Simulation summary

According to r²SCAN, Zr5Sn2Si2 in Cmce has a calculated band gap with spin-orbit coupling of 0.00 eV. According to r²SCAN, CuAu6Ga2 in C2/m has a calculated band gap with spin-orbit coupling of 0.00 eV.